First-principles data

| Formula | Symmetry | Functional | Top of the phonon spectrum by r2SCAN [cm⁻¹] | Lowest phonon among the waves that double the cell (negative if imaginary) by r2SCAN [cm⁻¹] | Ratio of the lowest phonon gap's upper edge to its lower (1 if there is no gap) by r2SCAN | Harmonic heat capacity per volume at 298 K by r2SCAN [MJ/(m³·K)] |
|---|---|---|---|---|---|---|
| Zr₃B₄ | Immm, no. 71 | r²SCAN, harmonic | 696 | 108 | 1.49 | 2.472 |
| La₂ZnNiO₆ | R-3, no. 148 | r²SCAN, harmonic | 675 | 69 | 1.03 | 2.894 |